At the PBEsol+DMFT level, Ba4 Bi1 Ni1 O8 (Cmmm, orthorhombic) (+4.5% uniaxial strain along [001], other dimensions held) shows an electronic specific heat coefficient of 17.42 mJ/(mol K²).
At the r²SCAN level, ordered LaIn0.5Ga1.5 (Fmmm, orthorhombic) shows an energy above the ground-state hull of 27 meV per atom, an E_coh of 3.88 eV per atom, a N(E_F) of 0.46 per eV per atom, an unenhanced Sommerfeld coefficient γ of 3.24 mJ/(mol K²) and a mass per unit volume of 6.56 g cm⁻³.
According to r²SCAN, B4 Ca1 Ir6 Y1 (Pmmm, orthorhombic) has an energy above the ground-state hull of 19 meV per atom, an E_coh of 6.84 eV per atom, a N(E_F) of 0.24 per eV per atom, an unenhanced Sommerfeld coefficient γ of 6.7 mJ/(mol K²), a mass per unit volume of 13.81 g cm⁻³ and a formation enthalpy with spin-orbit coupling of -0.678 eV per atom.
At the PBEsol+DMFT level, Co3 In2 Ni3 (R3m, rhombohedral) shows an electronic specific heat coefficient of 33.184 mJ/(mol K²).
At the r²SCAN level, Ni13In9 with 5 of 13 Ni atoms replaced by Pt shows a volume change vs. the unreacted elements of -13.0 %, an enthalpy of formation of -0.323 eV/atom and a formation energy relative to competing phases of 0.062 eV/atom.
According to r²SCAN, Ni5O4(AsO4)2 (C2/m) has an energy above the ground-state hull of 39 meV per atom, an E_coh of 4.47 eV per atom, a N(E_F) of 0.24 per eV per atom, an unenhanced Sommerfeld coefficient γ of 10.8 mJ/(mol K²) and a mass per unit volume of 5.27 g cm⁻³.
According to PBEsol+DMFT, an ultrathin sheet of Mo2 O8 W1 (P-3m1, trigonal) (1 layer) has an electronic specific heat coefficient of 7.34 mJ/(mol K²).
At the r²SCAN level, Ca1 O1 Sb1 Y1 (P4/nmm, tetragonal) shows an energy above the ground-state hull of 75 meV per atom, an E_coh of 5.20 eV per atom, a N(E_F) of 0.10 per eV per atom, an unenhanced Sommerfeld coefficient γ of 0.92 mJ/(mol K²), a mass per unit volume of 4.92 g cm⁻³ and a formation enthalpy with spin-orbit coupling of -2.299 eV per atom.
According to r²SCAN, Pd8Al21 with 2/16 substitution of Pd atoms by Co and 17/42 substitution of Al atoms by Zn (remark: it fails the test of stability) has a volume change vs. the unreacted elements of -1.78 %, an enthalpy of formation of -0.471 eV/atom and a formation energy relative to competing phases of 0.064 eV/atom.
At the r²SCAN level, P1 Pd5 Sc1 (P4/mmm, tetragonal) shows an energy above the ground-state hull of 0.0 meV per atom, an E_coh of 4.79 eV per atom, a N(E_F) of 0.25 per eV per atom, an unenhanced Sommerfeld coefficient γ of 4.06 mJ/(mol K²) and a mass per unit volume of 9.40 g cm⁻³.
According to r²SCAN, F3 Hg1 Na1 (P2_13, cubic) has a phonon entropy at 50 K of 21.0 J/(mol K), a phonon entropy at 100 K of 55.5 J/(mol K), a phonon entropy at 200 K of 116.5 J/(mol K), a phonon entropy at 298 K of 160.0 J/(mol K), a phonon entropy at 600 K of 243.0 J/(mol K) and a phonon entropy at 1000 K of 306.0 J/(mol K).
According to r²SCAN+rVV10, harmonic, Ba2 O6 Se1 Sr1 (Fm-3m, cubic) has an upper-to-lower edge frequency ratio of the lowest phonon band gap (r2SCAN, 1 if no gap) of 1.15, a phonon zero-point energy computed with the r2SCAN functional of 59.1 meV per atom, a S_vib(298 K, r2SCAN) of 238 J/(mol K) and a frequency of the octahedral tilting phonon from r2SCAN (imaginary values given as negative) of 70 1/cm.
At the PBEsol+DMFT level, C1 Ti1 (P-6m2, hexagonal) shows an electronic specific heat coefficient of 0.582 mJ/(mol K²). In the lab, C1 Ti1 (B1 (NaCl type), Fm-3m) shows a Sommerfeld coefficient of 0.51 mJ/(mol K²).
According to r²SCAN, Sm2Mn2Fe15 (R-3m) has an energy above the ground-state hull of 63 meV per atom, a N(E_F) of 0.80 per eV per atom, an unenhanced Sommerfeld coefficient γ of 35.9 mJ/(mol K²), a mass per unit volume of 7.68 g cm⁻³ and a net moment of the non-4f electrons of 44.80 μB per formula unit.
At the r²SCAN level, Bi2 C3 N3 Zr8 (P-3m1, trigonal) shows an energy above the ground-state hull of 98 meV per atom, an E_coh of 6.63 eV per atom, a N(E_F) of 0.36 per eV per atom, an unenhanced Sommerfeld coefficient γ of 13.6 mJ/(mol K²), a mass per unit volume of 8.26 g cm⁻³ and a formation enthalpy with spin-orbit coupling of -1.162 eV per atom.
According to PBEsol+DMFT, Co1 Hf4 Ru3 (Pmmm, orthorhombic) has an electronic specific heat coefficient of 16.872 mJ/(mol K²).
According to r²SCAN, Nb6 Ta1 W5 (Immm, orthorhombic) has an energy above the ground-state hull of 35 meV per atom, an E_coh of 7.22 eV per atom, a N(E_F) of 0.82 per eV per atom, an unenhanced Sommerfeld coefficient γ of 23.0 mJ/(mol K²), a mass per unit volume of 13.5 g cm⁻³ and a formation enthalpy with spin-orbit coupling of -0.013 eV per atom.
At the r²SCAN+rVV10 level, Mg1 Sc6 Te8 (Fm-3m, cubic) shows an energy above the ground-state hull of 65 meV per atom, an E_coh of 4.46 eV per atom, a N(E_F) of 0.41 per eV per atom, an unenhanced Sommerfeld coefficient γ of 14.4 mJ/(mol K²), a mass per unit volume of 5.46 g cm⁻³ and a formation enthalpy with spin-orbit coupling of -1.306 eV per atom.
At the PBEsol+DMFT level, Co1 Rh1 Zr2 (Cmmm, orthorhombic) shows an electronic specific heat coefficient of 10.444 mJ/(mol K²).
According to harmonic phonons (r²SCAN+U, with PBEsol+U's Born charges), Li1 O10 V4 (P2_1, monoclinic) (element: O) has an upper limit over lower limit of the lowest-frequency gap in the r2SCAN+U phonon spectrum (set to 1 without a gap) of 1.02, a phonon zero-point energy E_ZP from r2SCAN with a Hubbard U correction of 74.8 meV per atom, a r2SCAN+U vibrational entropy S_vib at 298 K of 285 J/(mol K), a r2SCAN+U harmonic constant-volume heat capacity at 298 K of 272 J/(mol K), an O-projected average phonon frequency ω_avg (r²SCAN+U) of 432 1/cm and an average force constant of oxygen (r²SCAN+U) of 248 N/m.
According to r²SCAN, Al1 Cu1 Hf1 Pt1 (F-43m, cubic) has an energy above the ground-state hull of 47 meV per atom, an E_coh of 5.67 eV per atom, a N(E_F) of 0.33 per eV per atom, an unenhanced Sommerfeld coefficient γ of 3.08 mJ/(mol K²), a mass per unit volume of 12.34 g cm⁻³ and a formation enthalpy with spin-orbit coupling of -0.791 eV per atom.
At the r²SCAN level, Bi2 Ge2 Mg1 Pt7 (I4/mmm, tetragonal) shows an energy above the ground-state hull of 69 meV per atom, an E_coh of 4.90 eV per atom, a N(E_F) of 0.43 per eV per atom, an unenhanced Sommerfeld coefficient γ of 12.1 mJ/(mol K²), a mass per unit volume of 13.73 g cm⁻³ and a formation enthalpy with spin-orbit coupling of -0.365 eV per atom.
According to r²SCAN, Ge2 Rh3 (Cmcm, orthorhombic) has an energy above the ground-state hull of 34 meV per atom, an E_coh of 5.30 eV per atom, a N(E_F) of 0.55 per eV per atom, an unenhanced Sommerfeld coefficient γ of 6.45 mJ/(mol K²) and a mass per unit volume of 10.33 g cm⁻³.
At the r²SCAN level, Ir1 Ni9 Pt2 (P4/mmm, tetragonal) shows an energy above the ground-state hull of 12 meV per atom, an E_coh of 5.08 eV per atom, a N(E_F) of 1.20 per eV per atom, an unenhanced Sommerfeld coefficient γ of 34.1 mJ/(mol K²), a mass per unit volume of 13 g cm⁻³ and a formation enthalpy with spin-orbit coupling of -0.052 eV per atom.